DFT (r2SCAN) run on AgTiZr in I4mm, ε_[100] = -1%, uniaxial finished: calculated band gap = 0.00 eV